DFT results

Within r²SCAN+rVV10, TiNbTe4 (space group P2/m) is found to have an energy above the ground-state hull of 26 meV/atom, an atomisation energy per atom of 4.28 eV/atom, a DOS(EF) of 0.59 per eV per atom, a γ_bare of 8.28 mJ/(mol K²), a ρ_calc of 6.62 g/cm³ and a ΔHf (incl. SOC) of -0.658 eV/atom. YMgCo2Ni2 (space group Imm2) was studied in PBEsol+DMFT at 600 K with a fixed double counting, where its magnetic-ion PDOS normalized to the total DOS at the poorer DMFT gap edge (0 when the gap is absent or determined by a wide band) equals 0.00 % and its electronic heat capacity coefficient by DMFT equals 40.2 mJ/(mol K²). Within a learned potential, harmonic, on a structure that the potential relaxed and DFT didn't, SrCo2In9 (space group P6/mmm) (element: Sr) is found to have an upper edge divided by lower edge of the lowest-frequency gap in the phonon spectrum computed with a machine-learning force field (1 without a gap) of 1.08, a MLIP zero-point energy E_ZPE of 21.8 meV/atom, a MLIP vibrational entropy S_vib at 298 K of 516 J/(mol K), a strontium phonon band centre from a machine-learned interatomic potential of 59 cm^-1 and a √⟨u²⟩ per Cartesian direction for Sr at T = 298 K (machine-learned force field) of 0.184 angstrom. FeNi2Pt (space group P4/mmm) was studied in r²SCAN, where its energy above the ground-state hull equals 0.0 meV/atom, its atomisation energy per atom equals 5.16 eV/atom, its DOS(EF) equals 0.55 per eV per atom, its γ_bare equals 5.12 mJ/(mol K²), its ρ_calc equals 12.47 g/cm³ and its ΔHf (incl. SOC) equals -0.238 eV/atom. AlB2-type VB2 (space group P6/mmm) was studied in PBEsol+DMFT, where its Sommerfeld coefficient γ equals 3.552 mJ/(mol K²). As measured, it has a Sommerfeld coefficient of 4.83 mJ/(mol K²). La2RhCu2 (space group C2/m) was studied in r²SCAN, where its energy above the ground-state hull equals 53 meV/atom, its atomisation energy per atom equals 4.61 eV/atom, its DOS(EF) equals 0.67 per eV per atom, its γ_bare equals 7.85 mJ/(mol K²) and its ρ_calc equals 7.43 g/cm³. Within PBEsol+DMFT, Mo2As3 (space group C2/m) (-2% uniaxial strain along [001]) is found to have a Sommerfeld coefficient γ of 6.015 mJ/(mol K²). Sc6Rh2Ga (space group Immm) was studied in r²SCAN, where its energy above the ground-state hull equals 36 meV/atom, its atomisation energy per atom equals 4.86 eV/atom, its DOS(EF) equals 0.93 per eV per atom, its γ_bare equals 19.71 mJ/(mol K²) and its ρ_calc equals 4.92 g/cm³. Within r²SCAN+rVV10, cadmium telluride (CdTe) is found to have a heat capacity Cv at 50 K of 26.6 J/(mol K), a heat capacity Cv at 100 K of 40.8 J/(mol K), a heat capacity Cv at 200 K of 47.2 J/(mol K), a heat capacity Cv at 298 K of 48.6 J/(mol K), a heat capacity Cv at 600 K of 49.6 J/(mol K) and a heat capacity Cv at 1000 K of 49.8 J/(mol K). In the lab, it shows a heat capacity of 49.2 J/(mol K) (cubic, 300 K). La2Rh3PdSn2 (space group P3m1) was studied in r²SCAN, where its energy above the ground-state hull equals 38 meV/atom, its atomisation energy per atom equals 5.14 eV/atom, its DOS(EF) equals 0.52 per eV per atom, its γ_bare equals 9.68 mJ/(mol K²), its ρ_calc equals 9.01 g/cm³ and its ΔHf (incl. SOC) equals -0.792 eV/atom. Within r²SCAN, Ba2Pt2In (space group C2/c) is found to have an energy above the ground-state hull of 5 meV/atom, an atomisation energy per atom of 4.41 eV/atom, a DOS(EF) of 0.30 per eV per atom, a γ_bare of 3.60 mJ/(mol K²), a ρ_calc of 9.37 g/cm³ and a ΔHf (incl. SOC) of -0.811 eV/atom. La4BiTe2S (space group P2/m) was studied in r²SCAN+rVV10, where its energy above the ground-state hull equals 48 meV/atom, its atomisation energy per atom equals 5.27 eV/atom, its DOS(EF) equals 0.50 per eV per atom, its γ_bare equals 9.36 mJ/(mol K²), its ρ_calc equals 6.76 g/cm³ and its ΔHf (incl. SOC) equals -1.822 eV/atom. La4RuIn12 (space group Im-3m) was studied in r²SCAN, where its energy above the ground-state hull equals 0.0 meV/atom, its atomisation energy per atom equals 3.56 eV/atom, its DOS(EF) equals 0.60 per eV per atom, its γ_bare equals 24.1 mJ/(mol K²) and its ρ_calc equals 7.69 g/cm³. Within PBEsol+DMFT, V2WSi2 (space group P4/mbm) is found to have a Sommerfeld coefficient γ of 10.360 mJ/(mol K²). Within r²SCAN, Sr3In2Al (space group Pnma) is found to have an energy above the ground-state hull of 40 meV/atom, an atomisation energy per atom of 2.73 eV/atom, a DOS(EF) of 0.52 per eV per atom, a γ_bare of 7.38 mJ/(mol K²) and a ρ_calc of 4.03 g/cm³. Within PET-MAD, by thermodynamic integration, palladium silicide (Pd2Si) (space group P-62m) is found to have a Tm (universal MLIP) of 1492 K, a ΔH_fus (uMLIP) of 54.0 kJ/mol and a relative volume change upon melting from a universal machine-learning interatomic potential of 5.5 %. Experiment gives it a melting point of 1398 °C. Within r²SCAN, Ca8PdAu2 (space group C2/m) is found to have an energy above the ground-state hull of 53 meV/atom, an atomisation energy per atom of 2.98 eV/atom, a DOS(EF) of 0.63 per eV per atom, a γ_bare of 16.2 mJ/(mol K²), a ρ_calc of 3.60 g/cm³ and a ΔHf (incl. SOC) of -0.473 eV/atom. diiron silicide (Fe2Si) (space group Pnma) was studied in r²SCAN, where its energy above the ground-state hull equals 52 meV/atom, its atomisation energy per atom equals 4.85 eV/atom, its DOS(EF) equals 0.50 per eV per atom, its γ_bare equals 3.51 mJ/(mol K²) and its ρ_calc equals 6.78 g/cm³. As measured, Fe2Si (phase not stated) has a density of 7 g/cm³. Within PBEsol+DMFT, TiMn2B (space group Cmcm) is found to have a Sommerfeld coefficient γ of 15.644 mJ/(mol K²). Within r²SCAN, LaCo3P2 (space group Pmmn) is found to have an energy above the ground-state hull of 73 meV/atom, an atomisation energy per atom of 4.92 eV/atom, a DOS(EF) of 0.54 per eV per atom, a γ_bare of 7.62 mJ/(mol K²) and a ρ_calc of 7.44 g/cm³. Within r²SCAN, harmonic, Cu8Si (space group I4/mmm) is found to have a r2SCAN ratio of the top to the bottom of the first phonon gap (1 if gapless) of 1.02, an E_ZPE (r2SCAN) of 32.8 meV/atom and a r²SCAN-calculated S_vib at 298 K of 281.7 J/(mol K). thallium monosulfide (TlS) (space group R-3m) was studied in r²SCAN+rVV10, where its energy above the ground-state hull equals 3 meV/atom, its atomisation energy per atom equals 3.04 eV/atom, its DOS(EF) equals 0.07 per eV per atom, its γ_bare equals 0.30 mJ/(mol K²), its ρ_calc equals 7.94 g/cm³ and its ΔHf (incl. SOC) equals -0.274 eV/atom. Experiment gives TlS (I4/mcm) a formation enthalpy of -0.2732 eV/atom (298 K). Experiment gives TlS (tetragonal, I4/mcm) a density of 7.61 g/cm³. Within PET-OMAD-S (machine-learned potential), TaNi3 (space group Fmmm) is found to have an αV/3 (300 K) of 9.825 10⁻⁶/K, a Grüneisen γ(300 K) of 2.041, a molar heat capacity at constant pressure and 300 K of 94.60 J/(mol K) and a S(298.15 K) of 118.00 J/(mol K). Within PBEsol+DMFT, Rh3CuNi4 (space group Cmmm) is found to have a Sommerfeld coefficient γ of 50.992 mJ/(mol K²). NbCuGa (space group P21/m) was studied in r²SCAN, where its energy above the ground-state hull equals 101 meV/atom, its atomisation energy per atom equals 4.61 eV/atom, its DOS(EF) equals 0.40 per eV per atom, its γ_bare equals 2.82 mJ/(mol K²) and its ρ_calc equals 8.41 g/cm³. SrOs4Sb12 (space group Im-3) was studied in r²SCAN, where its energy above the ground-state hull equals 0.0 meV/atom, its atomisation energy per atom equals 4.02 eV/atom, its DOS(EF) equals 0.87 per eV per atom, its γ_bare equals 34.8 mJ/(mol K²), its ρ_calc equals 9.28 g/cm³ and its ΔHf (incl. SOC) equals -0.202 eV/atom. Experiment gives it a Sommerfeld coefficient of 44 mJ/(mol K²) (filled skutterudite, C/T extrapolated to 0 K). Zr0.44Ge0.37Hf0.19O2 glass was studied in r²SCAN+rVV10 (remark: a learned potential made the glass), where its vibrational entropy S_vib at 300 K equals 2.29 k_B per atom and its phonon zero-point energy equals 72.1 meV/atom. A (110) slab of RuSn (space group Pm-3m) (4.5 Å thick layer) was studied in PBEsol+DMFT, where its Sommerfeld coefficient γ equals 8.994 mJ/(mol K²). Within PBEsol+DMFT, VNi5 (space group Cmmm) is found to have a Sommerfeld coefficient γ of 19.368 mJ/(mol K²). Ag5F2 (space group C2/m) was studied in r²SCAN, where its energy above the ground-state hull equals 51 meV/atom, its atomisation energy per atom equals 2.98 eV/atom, its DOS(EF) equals 0.16 per eV per atom, its γ_bare equals 2.66 mJ/(mol K²) and its ρ_calc equals 8.76 g/cm³. Sc3Ta2C4 (space group C2/m) was studied in r²SCAN, where its energy above the ground-state hull equals 74 meV/atom, its atomisation energy per atom equals 7.19 eV/atom, its DOS(EF) equals 0.32 per eV per atom, its γ_bare equals 6.75 mJ/(mol K²), its ρ_calc equals 7.47 g/cm³ and its ΔHf (incl. SOC) equals -0.696 eV/atom. LaPt3Au9 (space group C2/m) was studied in r²SCAN, where its energy above the ground-state hull equals 49 meV/atom, its atomisation energy per atom equals 4.28 eV/atom, its DOS(EF) equals 0.26 per eV per atom, its γ_bare equals 8.1 mJ/(mol K²), its ρ_calc equals 17 g/cm³ and its ΔHf (incl. SOC) equals -0.293 eV/atom.